With HSE06 hybrid DFT, we obtain for CrSr$_{3}$SbO$_{7}$ [I4mm] a computed least direct gap of 2.20 eV and a computed band gap with spin-orbit coupling of 1.91 eV.
Calculations on Mo$_{5}$V [Cmmm] with r2SCAN meta-GGA yield a states at the Fermi level of 0.48 per eV per atom.
Calculations on AlCd$_{2}$AgTe$_{4}$ [I$\bar{4}$2m] with DFT-LDA yield a lowest optical phonon at the zone centre (negative if imaginary) of 29.34 cm⁻¹.
Calculations on Rh on an In$_{2}$AsP(110) substrate with r2SCAN with HSE06 band edges (remark: this method failed a lab check: a barrier's change between two contacts on one III–V crystal; this method failed a lab check: a barrier's change between two nitrides or other such compounds on Si or Ge) yield an electron barrier of 0.0406 eV and a hole barrier of 0.710 eV.
Calculations on Ga$_{2}$CuAsTe$_{2}$ [I$\bar{4}$m2] with HSE06 + SOC yield a undoped conductivity over relaxation time (a, 600 K) of 0.0014 ×10¹⁸ per Ω m s, a undoped conductivity over relaxation time (a, 900 K) of 0.041 ×10¹⁸ per Ω m s, a undoped conductivity over relaxation time (c, 600 K) of 0.0012 ×10¹⁸ per Ω m s and a undoped conductivity over relaxation time (c, 900 K) of 0.033 ×10¹⁸ per Ω m s.
With r2SCAN meta-GGA, we obtain for Cu$_{2}$ZrHfGeSi [I4mm] a volume of 15.7 Å³ per atom.
With r2SCAN meta-GGA, we obtain for wurtzite-stannite CdCu$_{2}$SiS$_{4}$ a band edge's slope at 300 K (valence edge at a fixed lattice) of 0.04 meV/K, a band edge's zero point shift (valence edge at a fixed lattice) of 31 meV and a band edge's shift at 300 K (valence edge at a fixed lattice) of 35 meV.
Calculations on the V$_\text{Sn}$–V$_\text{Sn}$ center in alpha-stannous oxide [P4/nmm] with r2SCAN meta-GGA (remark: v_Sn–v_Sn(-4) may not be converged) yield a lowest energy found relative to the nearest pair (charge -4, 4.94 Å apart) of 0.05 eV.
With r2SCAN+U, we obtain for clinopyroxene CrLiGe$_{2}$O$_{6}$ [P2$_{1}$/c] a mean spins with what they induce (Cr) of 3 μB.
With HISS, we obtain for AlCuCo [I4mm] (uniaxially strained by -2.4% along [110]) a density of states within about 0.2 eV of the Fermi level of 0.266 states/eV per atom and a mean Fermi velocity of 7.799 10⁵ m/s.
With r2SCAN meta-GGA, we obtain for RhNiFe$_{14}$ [Cmmm] a magnetisation of 2.44 T and a spin polarisation at Fermi level of -49 %.
With r2SCAN meta-GGA, we obtain for Hf3Pd4P3 [Pnma] a states at the Fermi level per eV per atom of its element (Hf 5d) of 0.83, a states at the Fermi level per eV per atom of its element (Pd 4d) of 0.26 and a states at the Fermi level per eV per atom of its element (P 3p) of 0.14.